DFT results

(ClO2)PF6 (C2/c), (10-1) surface by r²SCAN+rVV10 → valence band maximum below the vacuum level 9.40 eV
monolayer GaSe on Ag(100) by r²SCAN+rVV10 → unrelaxed interfacial cleavage energy 0.507 J m⁻², interface distance d 2.78 angstrom, contact work function 4.30 eV, vacuum level shift on adding the 2D layer -0.388 eV
rhombohedral Gd$_4$Si$_3$S$_{12}$ (R3c, #161), at T = 600 K by r²SCAN → intragranular κ$_{lat}$ along the a axis (grain size 100 nm) 0.37 W m⁻¹ K⁻¹, lattice thermal conductivity along the b axis within a single 100 nm grain 0.37 W m⁻¹ K⁻¹, lattice contribution to the thermal conductivity along c within one grain of size 100 nm 0.52 W m⁻¹ K⁻¹
C12HNF10 (C2, No. 5) by r²SCAN+rVV10 → calculated bandgap 2.87 eV